KBaSn4 [#164] by DFT (r2SCAN) -> unit cell volume (Z = 1) 218.5 Å³, volume per atom 36.41 Å³
EuFe2Si2 [#139] by DFT (r2SCAN) -> unit cell volume 161.6 Å³, number of formula units Z 2
ordered Hg0.2Zn0.4Cd0.4S0.2Te0.8 [#5] by DFT (r2SCAN) -> unit cell volume 604.2 Å³, number of atoms in the cell 20
MnTe6O13 [R-3] by r²SCAN+U -> unit cell volume (hexagonal axes) 1777 Å³, number of formula units Z 6
MoPNSe3 [#26] by r²SCAN+rVV10 -> unit cell volume 268.2 Å³, number of formula units Z 2
SnSTe [#39] by rev-vdW-DF2 -> unit cell volume 326.7 Å³, number of atoms in the cell 12, volume per atom 27.22 Å³
Si3CSn2 [#44] by HSE12 -> unit cell volume (12 atoms) 244.4 Å³
CaYAgS3 [#12] by SG4 -> unit cell volume (Z = 4) 507.1 Å³, volume per atom 21.13 Å³
MgCoCr4O8 [F-43m] by PBE+U -> unit cell volume 608.7 Å³, number of formula units Z 4
In2C3N6 [C2/m] by hybrid DFT (HSE06) -> unit cell volume 256.9 Å³, number of formula units Z 2
Cs2TlCl5 [#107] by LAK -> unit cell volume 580.2 Å³, number of formula units Z 2
ZnAlF5 [#71] by r²SCAN0 -> unit cell volume (14 atoms) 158.1 Å³